Calculated properties

Q: What does r2SCAN meta-GGA give for Ti₅Al₃(001) surface (I4/mmm, #139)?
A: The surface energy is 2.08 J/m².

Q: What does r2SCAN meta-GGA give for ordered ZnSe₀.₀₆₂₅S₀.₉₃₇₅ (I-43m, #217)?
A: The volume is 19.8 Å³ per atom.

Task: estimate the strained cells' levels (r2SCAN, without spin-orbit coupling) result for NbHS2 (R3m).
Answer: holes' deformation potential 1.5 eV

Q: What does r2SCAN+rVV10 give for NaSrAs (P-62m, #189)?
A: The formation energy is -1.07 eV per atom.

Task: estimate the r2SCAN+rVV10 result for NaCa2ScO4 (Cm).
Answer: calculated band gap 4.02 eV

Q: What does PBE with spin-orbit coupling in second variation give for Mn4Rh (I4/m)?
A: The orbital moment of the most magnetic atom in PBE is 0.019 μB.

Q: What does HSE06 hybrid DFT give for ScInGaN3 (P3m1)?
A: The calculated smallest direct gap is 2.979 eV.

Q: What does r2SCAN meta-GGA give for EuMg(CO₃)₂ (R32, #155)?
A: The formation energy is -2.27 eV per atom.

Task: estimate the HSE06 hybrid DFT result for Mg₃OsH₆ (Cmc2₁, #36).
Answer: calculated band gap 2.09 eV

Task: estimate the PBE+D3(BJ) result for a neutral H interstitial (Hᵢ) in Si₂GeO₆ (C2, #5) (36-atom cell, from the pure elements) (remark: doubtful: it includes the strain energy of another functional's geometry).
Answer: formation energy 1.56 eV

Task: estimate the r2SCAN meta-GGA result for Na3AlZrBr10 (R3m).
Answer: density 3.10 g/cm³, energy above competing phases 26 meV/atom and cohesive energy 3.32 eV/atom

Task: estimate the r2SCAN+rVV10 result for Ba₂Cu₂NiS₄ (Fddd, #70).
Answer: formation energy -1.01 eV per atom

Q: What does DFT (PBEsol) give for NbTiN₂ (P-6m2, #187)?
A: The density of states within about 0.2 eV of the Fermi level is 0.454 states/eV per atom, the mean Fermi velocity is 3.758 10⁵ m/s, the shear modulus (Hill average) is 171.7 GPa, the Young's modulus (Hill average) is 435.9 GPa, the elastic constant C11 is 585.4 GPa and the elastic constant C12 is 189.3 GPa.

Q: What does r2SCAN+rVV10 give for CsBaI₃ (P4/nmm, #129)?
A: The calculated band gap is 3.69 eV.

Q: What does DFT (PBEsol) give for NiAgCu₂ (P4/mmm, #123)?
A: The lattice constant a is 3.715 Å, the lattice constant c is 3.591 Å, the density is 9.836 g/cm³ and the mean distance to the nearest neighbour is 2.584 Å.

Q: What does r2SCAN+rVV10 give for Ba2HfS4 (I4/mmm)?
A: The electron effective mass is 0.28 electron masses.